First-principles data

alpha-SrCr2O4 by r2SCAN+U → theoretical min. direct gap 3.25 eV
Zr5CoPb3 in #193 by r²SCAN → occupation n_6p per Pb atom 3.0, occupied Pb 6p band center relative to the Fermi level -2.60 eV
TaNb3Mo in #8 by r²SCAN → Ta 5d contribution to N(E_F) in states per eV per Ta atom 0.99, Nb 4d contribution to N(E_F) in states per eV per Nb atom 0.98, Mo 4d contribution to N(E_F) in states per eV per Mo atom 0.64
MnTcO4F in C2/m by HSE06 → theoretical min. direct gap 2.24 eV
TmAcWO6 in #149, Zr-for-Ac substitution (ZrAc) by r2SCAN with HSE06 band edges (remark: further charges may be stable; 4f levels left out) → (+/0) CTL above the VBM 3.67 eV, (+/0) CTL below the CBM 1.00 eV
YTeO3(NO3) in #64 by r2SCAN+rVV10 → shear modulus 25.0 GPa, modulus of elasticity in tension 62.1 GPa, Poisson's ratio 0.24, D_calc 4.23 g/cm³, bulk modulus −V(∂P/∂V) 35.5 GPa, universal anisotropy factor A_U 2.4
KFe(SeO4)2 in #148 by r2SCAN+U → Se–O nearest-neighbor distance 1.62 Å, Fe–O nearest-neighbor distance 2.01 Å, K–O nearest-neighbor distance 2.96 Å
columbite-(Mn) (manganese niobate), at 600 K by r2SCAN+U → phonon frequency below which 50% of the heat is carried 69 1/cm, phonon frequency below which 90% of the heat is carried 223 1/cm
MgGa2Te4 in #166, at 300 K by r2SCAN+rVV10 → κ_L 4.7 W/(m·K), phonon thermal conductivity of the isotopically pure crystal 4.8 W/(m·K), polycrystalline lattice thermal conductivity (100 nm grain size) 3.0 W/(m·K), phononic thermal diffusivity 3.7 mm²/s, C_V 1.29 MJ/(m³ K), mode-heat-capacity-weighted average anharmonic linewidth as a percentage of frequency 1.6
Ag7Te2S2 in C2/m by r²SCAN → avg. Bader charge (Ag) 0.28 e, avg. Bader charge (Te) -0.30 e, avg. Bader charge (S) -0.68 e
Sc6RhIn2 in #189 by r²SCAN (remark: metallic, and in good metals electrons carry most of the heat) → ratio of bulk to shear moduli (K/G) 2.02, P-wave velocity V_P 4.98 km s⁻¹, transverse sound velocity 2.72 km s⁻¹, mean acoustic wave velocity 3.04 km s⁻¹, θ_Debye 320 K, amorphous limit of the lattice thermal conductivity 0.73 W/(m·K)
BaMg2GeSi in I4mm by r²SCAN → L* 74, redness (a*) 1, CIELAB yellow-blue coordinate b* -1, C* 2
CH4P2O in #113, at 3 GPa by PBEsol+D3(BJ) → reciprocal of the direction-averaged inverse hole effective mass 1.097 m0
Zr4RuZn3 in #123 by r²SCAN → Zr 4d contribution to N(E_F) in states per eV per Zr atom 0.44, Ru 4d contribution to N(E_F) in states per eV per Ru atom 0.26, Zn 3d contribution to N(E_F) in states per eV per Zn atom 0.006
ThWB4 in Cmmm by r²SCAN → formation energy -0.56 eV atom⁻¹
Tl3Ni2F7 in Cmmm by r2SCAN+U+rVV10 → formation energy -2.12 eV atom⁻¹
Ge2VO6 in #15 by r2SCAN+U → O vacancy formation energy E_vac at the surface 3.40 eV
AgMgVO4 in #82 by r²SCAN (remark: signs depend on the cell's orientation) → r13 Pockels coefficient 4.04 pm/V, r41 Pockels coefficient 1.74 pm/V, r51 Pockels coefficient 1.04 pm/V, r63 Pockels coefficient 0.65 pm/V
GaLuO3 in #63 by GGA-PBEsol → D_calc 9.316 g/cm³, average nearest-neighbour interatomic distance 2.041 Å, a-axis lattice constant 3.043 Å, b 9.714 Å, unit cell dimension c 7.059 Å, mean bond length between the Lu site and its 6 nearest neighbours 2.295 Å; vs experiment: GaLuO3 (phase not stated): density 8.8 g/cm³
MoCrAl2B2 in #38 by r²SCAN → average interband ε₂ between 800 and 2500 nm 16
LaGd2Mg3Pd2Au in #38 by r²SCAN → absolute local spin moment on Gd including SOC 7.18 μ_B
La2SiO4Te in #57 by r²SCAN → specific heat at constant volume at 298 K 0.311 kJ/(kg K)
BaPt4In in #216, neutral In-on-Pt antisite (InPt), 24-atom cell by GGA-PBEsol → mean outward NN displacement Δr around the defect 0.002 Å, largest host-atom relaxation distance 0.119 Å
Sc2PdCuIn4 in #38 by r²SCAN → Cu–In nearest-neighbor distance 2.65 Å, Pd–In nearest-neighbor distance 2.70 Å, Sc–Pd nearest-neighbor distance 2.88 Å, Sc–Cu nearest-neighbor distance 2.90 Å